DFT results

## AlNTi3 in R-3m
PET-OMat-S (machine-learned potential) results
unit cell volume (hexagonal axes): 211.2 Å³
number of atoms in the cell: 15
volume per atom: 14.08 Å³

## HfGeO4 in Cmmm
PBE results
volume of the conventional unit cell (12 atoms): 135.9 Å³

## FeLi2NiO4 in P-1
r2SCAN results
cell volume (Z = 1): 69.60 Å³
volume per atom: 8.700 Å³

## NbTi in P4/mmm
PBEsol results
conventional cell volume: 33.83 Å³
number of atoms in the cell: 2
volume per atom: 16.92 Å³

## Al3NiRh in P3m1
LDA results
unit cell volume (5 atoms): 70.61 Å³

## ordered W0.5Mo0.5S2 in P-3m1
PBE+D3(BJ) results
volume of the unit cell: 208.1 Å³
number of atoms in the cell: 12

## RuIr2 in Cmcm
r2SCAN-L results
cell volume V (Z = 4): 171.6 Å³

## SSe3TiW in P3m1
PBE+D3(BJ) results
volume of the unit cell: 118.4 Å³
number of formula units Z: 1

## ZrRu3C in Pm-3m
SOGGA results
unit-cell volume: 65.83 Å³
number of atoms in the cell: 5

## Ba2O6SnTa in P4/mmm
r2SCAN-L results
volume of the conventional unit cell (10 atoms): 146.3 Å³

## AuPdSb2 in P-3m1
MACE-MPA-0 (machine-learned potential) results
volume of the conventional unit cell: 91.13 Å³
number of atoms in the cell: 4
volume per atom: 22.78 Å³

## calcium tantalum oxynitride in Pmc21
MS2 results
unit cell volume: 244.4 Å³
number of formula units Z: 4

## Cu2NiSn in P4/mmm
rMS-RPBEl results
unit cell volume: 53.95 Å³
number of formula units Z: 1

## CoNb in Pnma
MACE-MPA-0 (machine-learned potential) results
conventional cell volume (8 atoms): 115.9 Å³
volume per atom: 14.49 Å³

## MoNNb in P4/nmm
PBEsol results
cell volume (Z = 2): 73.06 Å³

## CrNbO10S2 in P4
PBEsol results
conventional cell volume: 158.5 Å³
number of atoms in the cell: 14

## CaPt4In2Sn in R-3m
HSE03 results
cell volume V (hexagonal axes, Z = 3): 447.6 Å³

## FeMn2Ta2 in I4/mmm
r2SCAN results
volume of the unit cell: 150.3 Å³
number of atoms in the cell: 10

## Y3IrO6 in R-3
HSE06 results
cell volume V (hexagonal axes): 819.0 Å³
number of formula units Z: 6
volume per atom: 13.65 Å³

## hafnium orthosilicate in Cmmm
SevenNet-0 (machine-learned potential) results
cell volume V: 123.5 Å³
number of formula units Z: 2
volume per atom: 10.29 Å³

## GdH2Rh in P4/mmm
r2SCAN results
unit cell volume (4 atoms): 47.04 Å³

## CaCu2P2 in I4/mmm
r2SCAN results
unit cell volume (10 atoms): 155.3 Å³

## NaLiNb2O6 in R3
PBEsol results
unit cell volume (hexagonal axes): 339.5 Å³
number of formula units Z: 3

## tetragonal perovskite SRO in I4/mcm
MACE-MPA-0 (machine-learned potential) results
unit cell volume (Z = 4): 251.0 Å³
volume per atom: 12.55 Å³

## LaPd2Sb2 in P4/nmm
PBEsol results
cell volume V (10 atoms): 223.6 Å³

## ordered Hg0.25Cd0.75S in P-43m
r2SCAN+rVV10 results
cell volume V (8 atoms): 201.4 Å³

## Sb2Se3Sn2Te2 in P-3m1
r2SCAN results
unit cell volume: 270.5 Å³
number of formula units Z: 1

## BiIn6Pt3 in Cm
HSE06 results
cell volume V: 481.0 Å³
number of formula units Z: 2
volume per atom: 24.05 Å³

## C2TaTi2 in R-3m
r2SCAN results
cell volume (hexagonal axes): 185.2 Å³
number of atoms in the cell: 15

## ordered Hf0.5Zr0.5O2 in Pc
PBE results
cell volume (12 atoms): 142.2 Å³

## CoLi2NiO4 in C2/c
r2SCAN+U results
unit cell volume (32 atoms): 260.2 Å³

## Br6FeIn in P-1
r2SCAN results
volume of the conventional unit cell: 222.5 Å³
number of formula units Z: 1